Formula & Symmetry & Functional & Result \\
\hline
cubic SrCl2 & - & MS2 & conventional cell volume (12 atoms) 340.0 Å³; volume per atom 28.33 Å³ \\
potassium dawsonite (KAl(CO3)(OH)2) & - & r²SCAN & unit cell volume (40 atoms) 423.2 Å³ \\
Bi2Ni2S5 & Cmc2_1 & r2SCAN+rVV10 & volume of the conventional unit cell 710.3 Å³; number of atoms in the cell 36 \\
SnC & Fm-3m & GGA-PBEsol & unit cell volume (Z = 4) 106.8 Å³ \\